formula	space group	theory	direct–fundamental bandgap difference ΔE_g in HSE06 with SOC [eV]	HSE06 VBM valley splitting [meV]
BiPb2TlO4	P4mm, tetragonal	HSE06 with spin-orbit coupling	0.16	20